Simulation summary

Task: estimate the LDA result for ZrTaAlC (space group P-3m1) (remark: doubtful: it includes the strain energy of another functional's geometry).
Answer: total energy with respect to the P63mc structure 39.21 meV per atom